Simulation summary

1. YSc3In4 (space group Pmma): r²SCAN magnetic moment 0.00 μB/formula unit
2. TeSe5 (space group P2): optB86b-vdW magnetic moment 0.00 μB/formula unit
3. PdGeSb (space group Pbca): r²SCAN magnetic moment 0.00 μB/formula unit
4. Ta4V8H5 (space group P-6m2): r²SCAN magnetic moment 0.00 μB/formula unit
5. Ho2NiBi2 (space group P-4m2): r²SCAN (remark: 4f moments left out) magnetic moment 0.00 μB/formula unit
6. Pt2CoNi (space group I-4m2): GGA-PBEsol (remark: another spin order may be lower) magnetic moment 3.20 μB/formula unit
7. η-Mo3Mn3C: r²SCAN magnetic moment 2.90 μB/formula unit
8. Ag4BiF10 (space group I4/m): r²SCAN magnetic moment 3.0 μB/formula unit
9. Fe3Cr3W8N16 (space group P-3m1): r²SCAN (remark: the magnetic order is undecided) magnetic moment 9.93 μB/formula unit
10. KAgTe2 (space group P4/mbm): HSEsol magnetic moment 0.00 μB/formula unit
11. IrTeBr (space group P-3m1): r2SCAN+rVV10 magnetic moment 0.00 μB/formula unit
12. Bi2ZnTiO6 (space group R3): r²SCAN magnetic moment 0.00 μB/formula unit